{"formula": "YAl", "sg": "Cmcm", "xc": "r2SCAN, from the Fermi surface", "mean free-carrier plasma frequency ωpl [eV]": 3.23}
{"formula": "MnIr2", "sg": "Cm", "xc": "r2SCAN, from the Fermi surface", "mean free-carrier plasma frequency ωpl [eV]": 3.51}